First-principles data

rhombohedral KBiF6 in No. 148 | r2SCAN | mass per unit volume: 3.94 g/cm³ | signed distance to the hull of all other phases (positive above): 18 meV/atom | crystal binding energy relative to isolated atoms: 3.42 eV/atom
monoclinic BaBi3O5Cl in No. 8 | r2SCAN+rVV10 | mass per unit volume: 7.76 g/cm³ | signed distance to the hull of all other phases (positive above): 155 meV/atom | crystal binding energy relative to isolated atoms: 4.21 eV/atom
tetragonal Cs5AgSn4 in No. 119 | PBE | mass per unit volume: 3.22 g/cm³ | crystal binding energy relative to isolated atoms: 2.02 eV/atom
triclinic CsKCr3S4 in No. 1 | r2SCAN+rVV10 | mass per unit volume: 3.37 g/cm³ | signed distance to the hull of all other phases (positive above): 51 meV/atom | crystal binding energy relative to isolated atoms: 3.88 eV/atom
tetragonal GdCu2I5 in No. 87 | r2SCAN | mass per unit volume: 5.43 g/cm³ | signed distance to the hull of all other phases (positive above): 73 meV/atom | crystal binding energy relative to isolated atoms: 3.11 eV/atom
hexagonal KBaTa2S6 in No. 187 | r2SCAN+rVV10 | mass per unit volume: 5.13 g/cm³ | signed distance to the hull of all other phases (positive above): 3 meV/atom | crystal binding energy relative to isolated atoms: 5.39 eV/atom | electronic DOS g(EF): 0.09 per eV per atom
tetragonal W2Pt6In2P in No. 123, without spin polarization | r2SCAN | mass per unit volume: 16.81 g/cm³ | crystal binding energy relative to isolated atoms: 5.32 eV/atom | electronic DOS g(EF): 0.711 per eV per atom
tetragonal SrEuCo4P4 in No. 123 | r2SCAN | mass per unit volume: 6.24 g/cm³ | signed distance to the hull of all other phases (positive above): -1 meV/atom | crystal binding energy relative to isolated atoms: 4.52 eV/atom | electronic DOS g(EF): 0.55 per eV per atom
hexagonal Zr2Nb2Cu3 in No. 191 | PBEsol | mass per unit volume: 8.32 g/cm³ | electronic DOS g(EF): 0.98 per eV per atom
tetragonal Mn2Pt8Si3 in No. 139 | r2SCAN | mass per unit volume: 14.71 g/cm³ | signed distance to the hull of all other phases (positive above): 13 meV/atom | crystal binding energy relative to isolated atoms: 5.82 eV/atom | electronic DOS g(EF): 0.23 per eV per atom
tetragonal RaTeI in No. 100 | r2SCAN+rVV10 | mass per unit volume: 6.35 g/cm³ | signed distance to the hull of all other phases (positive above): -3 meV/atom | crystal binding energy relative to isolated atoms: 3.59 eV/atom
hexagonal CsMgI3 in No. 194 | r2SCAN+rVV10 | mass per unit volume: 4.46 g/cm³ | signed distance to the hull of all other phases (positive above): -17 meV/atom | crystal binding energy relative to isolated atoms: 2.87 eV/atom
cubic ZrRu2B in No. 225 | r2SCAN | mass per unit volume: 9.31 g/cm³ | crystal binding energy relative to isolated atoms: 6.10 eV/atom | electronic DOS g(EF): 0.87 per eV per atom
monoclinic AgInS2 in No. 8 | PBE | mass per unit volume: 2.32 g/cm³ | signed distance to the hull of all other phases (positive above): 110 meV/atom | crystal binding energy relative to isolated atoms: 3.07 eV/atom [experiment: AgInS2 (chalcopyrite, I-42d): density = 5 g/cm³ (X-ray)]
cubic Li17Sr6Si6 in No. 225 | r2SCAN | mass per unit volume: 2.17 g/cm³ | signed distance to the hull of all other phases (positive above): 0 meV/atom | crystal binding energy relative to isolated atoms: 2.56 eV/atom | electronic DOS g(EF): 0.20 per eV per atom
trigonal Ni3I2O12 in No. 147 | r2SCAN+U | mass per unit volume: 5.21 g/cm³ | signed distance to the hull of all other phases (positive above): 101 meV/atom
γ-SnF2 in P41212 | rev-vdW-DF2 | mass per unit volume: 4.80 g/cm³ | signed distance to the hull of all other phases (positive above): -41 meV/atom [experiment: SnF2 (monoclinic, C2/c): density = 4.87 g/cm³ (293 K)]
CuAu-ordered Ga0.5Al0.5N in No. 115 | PBEsol | mass per unit volume: 4.739 g/cm³ | average distance from each atom to its closest neighbor: 1.909 Å | a-axis lattice constant: 3.142 Å | lattice parameter c: 4.425 Å | average distance from the N site to its 4 nearest neighbors: 1.922 Å
CdZnCl4 in C2/m | r2SCAN+rVV10 | mass per unit volume: 3.59 g/cm³ | signed distance to the hull of all other phases (positive above): 29 meV/atom | crystal binding energy relative to isolated atoms: 2.77 eV/atom
hexagonal ScTaP2 in No. 194 | r2SCAN | mass per unit volume: 7.01 g/cm³ | signed distance to the hull of all other phases (positive above): 145 meV/atom | crystal binding energy relative to isolated atoms: 5.90 eV/atom | electronic DOS g(EF): 0.11 per eV per atom
V2Ru4SiAs in P4/mmm | r2SCAN | mass per unit volume: 9.56 g/cm³ | crystal binding energy relative to isolated atoms: 5.69 eV/atom | electronic DOS g(EF): 0.21 per eV per atom
monoclinic Ni2Ga2O5 in No. 12 | r2SCAN+U | mass per unit volume: 6.23 g/cm³ | signed distance to the hull of all other phases (positive above): 41 meV/atom
hexagonal SrCu in No. 194 | r2SCAN | mass per unit volume: 4.02 g/cm³ | signed distance to the hull of all other phases (positive above): -29 meV/atom | crystal binding energy relative to isolated atoms: 2.92 eV/atom | electronic DOS g(EF): 0.51 per eV per atom
LuHg2 in P6/mmm | r2SCAN | mass per unit volume: 14.00 g/cm³ | signed distance to the hull of all other phases (positive above): 15 meV/atom | crystal binding energy relative to isolated atoms: 2.12 eV/atom | electronic DOS g(EF): 0.50 per eV per atom